Simulation summary

Crystal; Symmetry; System; Theory; Remark; Result; experiment
Lu2AsBi; R-3m; -1.2% biaxial strain in the (0001) plane; r2SCAN meta-GGA; -; lowest q = 0 optical phonon frequency ν_opt (minus sign if imaginary) 86.50 cm^-1; -
GdCoSi₃; I4mm, #107; (100)-oriented surface, film 4.0 angstroms in thickness; PBEsol+SOC; -; workfunction 4.35 eV; -
Cs₃OsCl₇; P4/mbm, #127; -; r²SCAN+rVV10; -; "d_NN(Os–Cl) 2.33 Å; d_NN(Cs–Cl) 3.42 Å"; -
Sc₂SnTe₄; C2/m, #12; -; r²SCAN+rVV10; -; "electric field gradient V_zz at Sc -0.38 ×10²¹ V/m²; η_Q(Sc) 0.46; unsigned quadrupole coupling constant (QCC) of Sc 2.05 MHz; maximum scandium nuclear quadrupole resonance (NQR) frequency 0.429 MHz; electric field gradient V_zz at Sn 1.14 ×10²¹ V/m²; η_Q(Sn) 0.26"; -
ScPt₄In₃; I4/mmm, #139; -; r2SCAN meta-GGA; -; formation energy -0.75 eV/atom; -
NH4BAsO4F; Cc; -; r²SCAN and r²SCAN+rVV10; signs depend on the cell's orientation; "ionic part of the EO coefficient r31 1.40 pm/V; ionic part of the EO coefficient r42 0.90 pm/V; ionic part of the EO coefficient r33 -1.51 pm/V; ionic part of the EO coefficient r53 0.79 pm/V; ionic part of the EO coefficient r21 -0.39 pm/V; ionic part of the EO coefficient r62 -0.25 pm/V"; -
aluminum selenide; Cc, #9; aluminum self-interstitial (Alᵢ); r²SCAN+rVV10 with HSE06 band edges; -; spectral width of the emission at T = 300 K (e⁻ capture, initial q = +3) 0.38 eV; -
Cd3Hg2Zn3S8; P3m1; at 1.5 GPa; DFT (PBEsol); -; cell volume per atom 22.2 Å³/atom; -
CaZnNiF₆; P4₂nm, #102; -; r²SCAN+U; -; "F_vib including zero-point energy at 50 K 48 meV atom⁻¹; F_vib including zero-point energy at 100 K 46 meV atom⁻¹; F_vib including zero-point energy at 200 K 34 meV atom⁻¹; F_vib including zero-point energy at 298 K 13 meV atom⁻¹; F_vib including zero-point energy at 600 K -91 meV atom⁻¹; F_vib including zero-point energy at 1000 K -287 meV atom⁻¹"; -
MgSn₃S₂Se₂; R3m, #160; -; MACE-MPA-0 (machine-learned potential); -; lowest q = 0 optical phonon frequency ν_opt (minus sign if imaginary) 38.87 cm^-1; -
ZrTa₆Sn₆; P6/mmm, #191; -; r2SCAN meta-GGA; -; "first-neighbor distance r(Ta–Ta) 2.85 Å; d_NN(Ta–Sn) 2.89 Å; d_NN(Zr–Sn) 3.08 Å"; -
MgAsSe₃; R3̄, #148; -; r²SCAN+rVV10; -; "electric field gradient V_zz at Mg -0.28 ×10²¹ V/m²; η_Q(Mg) 0.00; unsigned quadrupole coupling constant (QCC) of Mg 1.36 MHz; maximum magnesium nuclear quadrupole resonance (NQR) frequency 0.407 MHz; electric field gradient V_zz at As -0.25 ×10²¹ V/m²; η_Q(As) 0.00"; -
Y₃Ga₅TiO₁₄; P321, #150; hole-type charge carriers; r²SCAN + spin-orbit coupling; -; "maximum power factor divided by relaxation time at 300 K 9.1 ×10¹⁰ W/(m K² s); maximum power factor divided by relaxation time at 600 K 14 ×10¹⁰ W/(m K² s); maximum power factor divided by relaxation time at 900 K 18 ×10¹⁰ W/(m K² s)"; -
Sb₂F₇; P2₁/m, #11; sulfur-for-fluorine substitution (S_F), 2e site at (0.34, 0.25, 0.62), most favorable growth conditions for the defect; r²SCAN+rVV10 with HSE06 band edges; further charges may be stable; "formation energy in the 0 charge state with the Fermi level at the valence band maximum 2.60 eV; formation energy in the -1 charge state with the Fermi level at the valence band maximum 5.01 eV"; -
BiScS3; P21/m; F on S's site, site 2e at 0.52 0.25 0.36; HSE06 hybrid DFT; -; "charge-state transition level (0/+) referenced to the VBM 1.80 eV; charge-state transition level (0/+) under the CBM 0.01 eV"; -
HoRh3B; Pm-3m; -; r2SCAN meta-GGA; -; μ_Rh (excl. 4f moments) 0.17 μB; -
Mg(NO3)2; P-3m1; -; r²SCAN+rVV10; -; formation energy -0.92 eV/atom; Mg(NO3)2 (Pa-3): formation enthalpy = -188.72 kcal/mol (298 K)
Y₂CuSb₄; P4̄m2, #115; (001)-oriented surface; r²SCAN+rVV10; -; surface energy γ 0.87 J/m²; -
LaSc₂Fe₉; R3̄m, #166; -; r2SCAN meta-GGA; -; "unsigned quadrupole coupling constant (QCC) of Sc 2.29 MHz; maximum scandium nuclear quadrupole resonance (NQR) frequency 0.490 MHz"; -
Ca4N2ClF; R-3m; -; r2SCAN meta-GGA; -; "ΔE_hull 6 meV atom⁻¹; cohesive energy of the solid 4.55 eV/atom; ρ 2.95 g/cm³"; -
Mg₃IrPd₂In₃; P6̄2m, #189; -; r2SCAN meta-GGA; -; "lightness (L*) 81; a* (CIELAB colour) 3; CIE b* 9; chroma C* 10"; -
tetradymite-type Sb₂Te₂Se; -; -; r²SCAN+rVV10; -; "electric field gradient V_zz at Te -2.16 ×10²¹ V/m²; η_Q(Te) 0.00"; -
Hf₃P; Cmcm, #63; -; DFT (PBEsol); without LO-TO splitting; highest optical phonon frequency at Γ 329 cm^-1; -
RbNdSeS; R3m, #160; -; HSE06 hybrid DFT; 4f levels left out; theoretical minimum direct energy gap 3.37 eV; -
Ti₄Al; I4/m, #87; -; DFT (PBEsol); doubtful; "e-ph resistivity at 300 K (I ∥ ab) 108.2 μΩ·cm; c-axis electron-phonon resistivity at 300 K 131.9 μΩ·cm; electron-phonon coupling constant λ 0.868; average distance an electron travels between collisions at 300 K 1.183 nm"; -
Li3LaNp2S6; C2/m; -; HSE06 hybrid DFT; -; theoretical minimum direct energy gap 1.74 eV; -
KSrMnBr₅; C2/c, #15; -; r²SCAN+U+rVV10; -; "d_NN(Mn–Br) 2.51 Å; d_NN(Sr–Br) 2.93 Å; d_NN(K–Br) 3.19 Å"; -
Al₄N₂PSb; Amm2, #38; -; DFT (PBEsol); -; DOS near E_F (about ±0.2 eV) 0.260 states/eV per atom; -
Rh₂CoAl; P3m1, #156; (112̄0)-oriented surface, film 6.7 angstroms in thickness; HSE06 hybrid DFT; -; net magnetic moment μ 0.73 μ_B/atom; -
Sr2Ag4Sb3As; P-4m2; -; r²SCAN+rVV10; -; "plasma frequency 3.96 eV; root-mean-square Fermi velocity 7.18 ×10⁵ m/s; product of resistivity and mean free path 24.5 ×10⁻¹⁶ Ω m²; smallest principal plasma frequency 1.64 eV; largest principal value of ω_p 4.71 eV; product of bulk resistivity and mean free path (ρ_0λ) along the optimal axis 17.7 ×10⁻¹⁶ Ω m²"; -
Fe2CoMn3; P2/m; -; r2SCAN meta-GGA; "not the ground state; doubtful"; "ρ 9.150 g/cm³; avg. NN distance r_NN 2.417 Å; cell length a 4.221 Å; unit-cell parameter b 2.423 Å; cell length c 5.951 Å; conventional unit-cell parameter β 90.40 degrees"; -
SrLa₄Zn₅; P4/mmm, #123; -; r2SCAN meta-GGA; -; "mean Bader basin volume V_Bader of Sr 21.8 Å^3; mean Bader basin volume V_Bader of La 25.9 Å^3; mean Bader basin volume V_Bader of Zn 28.9 Å^3"; -